First-principles data

LDA run on CdO (Pm-3m) (remark: doubtful: it includes the strain energy of another functional's geometry) finished: E_f = -0.85 eV atom⁻¹ [observed: CdO (monteponite, Fm-3m): formation enthalpy -258.35 kJ/mol]
r2SCAN run on MoNi₅Cu₂ (I4/mmm, No. 139) finished: Mo 4d contribution to N(E_F) in states per eV per Mo atom = 1.50, Ni 3d contribution to N(E_F) in states per eV per Ni atom = 0.82, Cu 3d contribution to N(E_F) in states per eV per Cu atom = 0.29